Calculated properties

formula, symmetry, functional, remark, result
rhombohedral trifluorosulfonium tetrafluoroborate, "R3, rhombohedral", HSEsol, -, magnetic moment 0.00 μB/formula unit
PbMoF6, P312, PBEsol+SOC, another spin order may be lower, total spin moment per formula unit 1.99 μB
monoclinic Ca4AuZr3V8O32, "Cm, monoclinic", r²SCAN, the magnetic order is undecided, total spin moment 1.00 μB per formula unit
LaMoO4, I41/amd, r²SCAN, another spin order may be lower, magnetic moment 1.00 μB/formula unit
hexagonal Pr3Sm2Ge3, "P6_3/mcm, hexagonal", GGA-PBEsol, 4f moments left out, total spin moment 0.00 μB per formula unit
K2Cd2Si2O7, P-31m, r²SCAN, -, total magnetic moment 0.00 μB/formula unit
cubic Ni3FeS4, "P-43m, cubic", r²SCAN, -, magnetic moment 0.14 μB/formula unit
V3CoNi2Si3, Amm2, GGA-PBEsol, -, net magnetic moment 0.00 μB per formula unit
Nb2CuC, P63/mmc, r²SCAN, -, magnetic moment per formula unit 0.00 μB
tetragonal LaNiNb2O7Cl, "P4/mmm, tetragonal", AM05, another spin order may be lower, magnetic moment 0.69 μB/formula unit
tetragonal YMnTe3, "P4/nmm, tetragonal", r²SCAN+rVV10, -, total magnetic moment 0.00 μB/formula unit
tetragonal Zn3BeTe4, "I-42m, tetragonal", r²SCAN, -, total spin moment 0.00 μB/formula unit
rhombohedral SiB2O5, "R32, rhombohedral", r²SCAN+rVV10, -, magnetic moment 0.00 μB per formula unit
cubic K2BiTaO6, "Fm-3m, cubic", r²SCAN+rVV10, -, total magnetic moment 0.00 μB per formula unit
hexagonal FeTaS2Te2, "P-6m2, hexagonal", DFT-LDA, another spin order may be lower, magnetic moment 0.99 μB/formula unit
triclinic Ca16CuSi7O32, "P1, triclinic", r²SCAN, the magnetic order is undecided, total magnetic moment 3.00 μB/formula unit
hexagonal Ti2AgAl3, "P6_3/mmc, hexagonal", optB86b-vdW+SOC, another spin order may be lower, magnetic moment 0.92 μB/formula unit
monoclinic InGa3O6, "Cm, monoclinic", B3LYP, -, total magnetic moment 0.00 μB/formula unit
FeCrVO7, P-1, r²SCAN+U, -, net moment 0.00 μB/formula unit
orthorhombic Mn3NP, "Cmcm, orthorhombic", BLYP, another spin order may be lower, net moment 5.57 μB per formula unit
monoclinic K2USb2S6, "C2/m, monoclinic", r²SCAN+rVV10, -, net magnetic moment 0.00 μB per formula unit
rhombohedral ErOCl, "R-3m, rhombohedral", r²SCAN+rVV10, 4f moments left out, net moment 0.00 μB/formula unit
tetragonal FeNi2, "I4/mmm, tetragonal", GGA-PBE, -, net moment per formula unit 3.78 μB
rhombohedral Nb2CoIr3, "R-3m, rhombohedral", HSE, doubtful: the cell isn't fully relaxed; another spin order may be lower, magnetic moment 3.53 μB/formula unit